Simulation summary

Q: What does r2SCAN+rVV10 give for CuV3O8 (P-1)?
A: The unit cell volume (Z = 1) is 145.4 Å³ and the volume per atom is 12.12 Å³.